Simulation summary

HgOsO4 (C2/c) was studied in r²SCAN+rVV10, where its N(EF) including spin-orbit coupling equals 0.38 per eV per atom.